Ca2Zn3Al5 [P-4m2] | r2SCAN | L* value: 82 | CIELAB a*: 3 | CIELAB b*: -2 | chroma in the CIE L*a*b* colour space: 4